DFT results

Crystal & Symmetry & Functional & 450 nm reflectance [%] & 550 nm reflectance [%] & 633 nm reflectance [%] & 650 nm reflectance [%] \\
\hline
KPt$_{2}$Pb$_{2}$ & C2/m & r²SCAN & 46 & 52 & 56 & 56 \\
Mg$_{3}$PdIn$_{3}$Ge$_{2}$ & P-62m & r²SCAN & 62 & 59 & 67 & 68 \\
Sr$_{2}$ZrTaO$_{6}$ & C2/m & r²SCAN & 6 & 3 & 2 & 1 \\
LaBi$_{3}$ & Cmcm & r²SCAN+rVV10 & 57 & 61 & 67 & 69 \\
YbPt & Pnma & r²SCAN & 49 & 51 & 53 & 53 \\
Sr$_{2}$CaPd$_{4}$Sb$_{3}$ & P-4m2 & r²SCAN & 34 & 43 & 49 & 49 \\
Nb2VAlB8 & P6/mmm & r²SCAN & 48 & 53 & 52 & 53 \\
MoMnCo$_{4}$ & F-43m & r²SCAN & 60 & 60 & 57 & 57 \\
Ru2HfIn & P4/mmm & r²SCAN & 46 & 45 & 44 & 44 \\
Mn$_{3}$Al$_{5}$ & I4/mmm & r²SCAN & 54 & 57 & 57 & 57 \\
ScMgInGa & Pmmm & r²SCAN & 61 & 65 & 64 & 64 \\
Sr2Pd4Zn3Ga & P-4m2 & r²SCAN & 54 & 66 & 69 & 69 \\